Calculated properties

At the r2SCAN level, AgBSe2 (Pna21) shows a calculated E_g of 2.14 eV.
At the PBEsol level, NiPd3(1 0 0) surface (I4/mmm) (t_film = 3.8 Å) shows a calculated E_g of 0.00 eV.